Computed values

1. CdBeSe<sub>2</sub> [I-42d]: r2SCAN meta-GGA mean atomic volume 22.2 Å^3/atom
2. Nb4Mo2Ge3C3 [C2/c]: r2SCAN meta-GGA mean atomic volume 13.9 Å^3/atom
3. YbAgAuSi<sub>2</sub> [I-4m2]: r2SCAN meta-GGA number of electrons in occupied 5d states per Yb atom 2.0, occupied Yb 5d band centre relative to E<sub>F</sub> -4.03 eV, number of electrons in occupied 4f states per Yb atom 13.7, occupied Yb 4f band centre relative to E<sub>F</sub> -0.33 eV, number of electrons in occupied 4d states per Ag atom 9.7, occupied Ag 4d band centre relative to E<sub>F</sub> -5.71 eV
4. SrGd2O4 [Pnma]: HSE06 hybrid DFT calculated smallest valence-to-conduction band separation at the same k-point 5.07 eV
5. CdBeTe<sub>2</sub> [Cm]: r²SCAN+rVV10 conduction-band density-of-states effective mass 0.43 m0, conduction-band effective DOS at room temperature 7e+18 per cm³, energy of the next conduction band above the lowest one 0.03 eV, m<sub>h</sub> 0.38 m0, hole DOS effective mass 0.70 m0, valence band effective density of states N<sub>v</sub> at room temperature 1.5e+19 per cm³
6. orthorhombic AgNZr2 [Cmcm, #63]: r2SCAN meta-GGA ΔE<sub>f</sub> -1.05 eV per atom
7. CaAuSb, (10-10) thin film, approximately 8 Å thick, with Hg on the outermost Au sites: HSE06 hybrid DFT (remark: doubtful: this k-mesh is coarse for a metal) WF 4.56 eV
8. Sr<sub>3</sub>Al<sub>2</sub>O<sub>6</sub> [I4/mmm], holes: HSE06+SOC thermopower at 900 K for a doping level of 1e+18 cm⁻³ 692 μV/K, thermopower at 900 K for a doping level of 1e+19 cm⁻³ 494 μV/K, thermopower at 900 K for a doping level of 1e+20 cm⁻³ 298 μV/K, thermopower at 900 K for a doping level of 1e+21 cm⁻³ 125 μV/K
9. Nb2VMo3 [P4/mmm]: r2SCAN meta-GGA CIE L* 81, redness (a*) -2, color parameter b* 0.00, C* 2
10. K<sub>2</sub>Zn<sub>3</sub>SiAs<sub>4</sub> [C222]: r2SCAN meta-GGA lattice thermal conductivity along the a axis at room temperature from the Boltzmann transport equation with r2SCAN 1.78 W/mK, κ<sub>L</sub> along b at room temperature (r2SCAN, phonon BTE) 0.61 W/mK, lattice contribution to the c-axis thermal conductivity at room temperature from Boltzmann transport theory at the r2SCAN level 1.71 W/mK, mean free path above which phonons carry half of the heat at room temperature (Boltzmann transport, r²SCAN) 11.6 nm, isotopically pure average lattice thermal conductivity at room temperature (r2SCAN, BTE) 1.38 W/mK, four-phonon contribution to the total scattering rate of heat-carrying phonons at room temperature (BTE, r2SCAN) 12.3 %
11. ScHf<sub>3</sub>N<sub>4</sub> [Pm-3m], O interstitial defect: r2SCAN meta-GGA partial atomic volume of a single added O atom 12.0 Å^3, ΔM<sub>tot</sub> of the cell on adding one O atom 0.00 μ_B
12. Li<sub>4</sub>MnSc<sub>3</sub>S<sub>8</sub> [R-3m]: HSE06 hybrid DFT calculated band gap in one spin channel 2.57 eV
13. CdZn4Se4S [Imm2], In on Cd's site, in the growth that favours it most: r²SCAN with HSE06 band edges (remark: further charges may be stable) defect formation energy ΔH<sub>D</sub>,q (q = +1, E<sub>F</sub> = E<sub>V</sub>) -1.23 eV, defect formation energy ΔH<sub>D</sub>,q (q = -1, E<sub>F</sub> = E<sub>V</sub>) 3.69 eV
14. TlAgMnSnBr<sub>6</sub> [R3]: WC net magnetic moment μ 0.50 Bohr magnetons per atom
15. GeF<sub>2</sub>(101) with an Ag(111) overlayer: r²SCAN+rVV10 with HSE06 band edges (remark: this method failed a lab check: a barrier's change between two metals on one substrate) E<sub>c</sub> − E<sub>F</sub> at the interface 2.01 eV, E<sub>F</sub> − E<sub>v</sub> at the interface 3.14 eV
16. Ti6Sn2O [P-3m1], (0001) surface, ending in half a plane of O over Sn: r2SCAN meta-GGA γ<sub>surf</sub> 1.47 J/m^2
17. NiAs-type AlP [P6<sub>3</sub>/mmc]: r2SCAN meta-GGA average net Bader charge per Al atom 2.19 e, average net Bader charge per P atom -2.19 e
18. La<sub>3</sub>Ni<sub>9</sub>Si<sub>2</sub> [Immm]: r2SCAN meta-GGA La-5d N(E<sub>F</sub>) per eV per La atom 0.49, La-4f N(E<sub>F</sub>) per eV per La atom 0.060, Ni-3d N(E<sub>F</sub>) per eV per Ni atom 0.57, Si-3p N(E<sub>F</sub>) per eV per Si atom 0.44
19. La<sub>6</sub>CN<sub>3</sub>F<sub>2</sub> [C2/m]: r2SCAN meta-GGA real permittivity ε′ at 633 nm 0.16, Im(ε) at 633 nm 3.3
20. BaSr<sub>3</sub>Bi<sub>4</sub>O<sub>12</sub> [P1]: r2SCAN meta-GGA VB1–VB2 splitting 0.02 eV
21. TlSrSmBr<sub>6</sub> [P-31c]: r²SCAN+rVV10 (remark: 4f levels left out) energy above the hull (EAH) 65 meV per atom, theoretical density 4.49 g/cm^3, spin-orbit-corrected formation energy per atom -1.915 eV per atom
22. CoB(001) on top of TiC(100): r²SCAN+rVV10 W<sub>sep</sub> 3.57 J/m^2, minimum distance across the interface d<sub>min</sub> 1.77 Å, work function difference (CoB minus TiC) 0.37 eV
23. Al<sub>0.875</sub>In<sub>0.125</sub>P/Ga<sub>0.5625</sub>Al<sub>0.4375</sub>P interface, pseudomorphic on GaP(001): HSE06+SOC barrier height for electrons going from Al0.875In0.125P to Ga0.5625Al0.4375P 0.289 eV, barrier height for holes going from Al0.875In0.125P to Ga0.5625Al0.4375P -0.167 eV, calculated E<sub>g</sub>(Al0.875In0.125P) 2.093 eV, calculated E<sub>g</sub>(Ga0.5625Al0.4375P) 2.216 eV
24. YCl3 [C2/m], holes: r²SCAN+SOC thermopower at room temperature for a doping level of 1e+18 cm⁻³ 618 μV/K, thermopower at room temperature for a doping level of 1e+19 cm⁻³ 421 μV/K, thermopower at room temperature for a doping level of 1e+20 cm⁻³ 230 μV/K, thermopower at room temperature for a doping level of 1e+21 cm⁻³ 84 μV/K
25. Al(111) in contact with ScB<sub>2</sub>(10−11) (aluminium diboride type): r²SCAN+rVV10 W<sub>sep</sub> 2.31 J/m^2, work of adhesion W<sub>ad</sub> (at most 2γ_metal) 2.06 J/m^2, equilibrium wetting angle θ<sub>eq</sub> 0 deg, vertical distance across the interface 1.98 Å
26. Ta<sub>3</sub>Ga [Cmcm]: r2SCAN meta-GGA real permittivity ε′ at 633 nm 1.3, Im(ε) at 633 nm 28
27. V<sub>3</sub>Ni<sub>2</sub> [I4/mmm], uniaxial strain ε = -1% along [001]: r2SCAN meta-GGA lowest Γ-point phonon frequency excluding acoustic modes (imaginary reported as negative) 114.9 1/cm
28. CeThO<sub>4</sub> [R-3m]: r²SCAN+rVV10 shear modulus 87 GPa, elastic modulus (E) 229 GPa
29. C<sub>10</sub>H<sub>16</sub>N<sub>4</sub>O<sub>4</sub> [P2<sub>1</sub>/c], pressure: 2 GPa: r²SCAN+D3(BJ) lowest Γ-point phonon frequency excluding acoustic modes (imaginary reported as negative) 22.69 1/cm
30. PtN<sub>2</sub>Se<sub>2</sub> [C2/m]: r²SCAN+rVV10 √⟨u²⟩ per Cartesian component for Pt at 0 K 0.028 Å, √⟨u²⟩ per Cartesian component for N at 0 K 0.121 Å, √⟨u²⟩ per Cartesian component for Se at 0 K 0.038 Å
31. Zn<sub>3</sub>GaAlSe<sub>6</sub> [R3], substitutional Li on the Zn site: r²SCAN with HSE06 band edges (remark: further charges may be stable) trap level E<sub>t</sub> − E<sub>v</sub> (0/1-) 0.83 eV, trap depth E<sub>c</sub> − E<sub>t</sub> (0/1-) 1.75 eV
32. Ra<sub>3</sub>Nb<sub>2</sub>VO<sub>9</sub> [P-3m1]: r²SCAN+SOC orbital moment μ<sub>L</sub> of V for spins parallel to the c axis -0.030 μ_B, V orbital moment for magnetization along the a axis -0.029 μ_B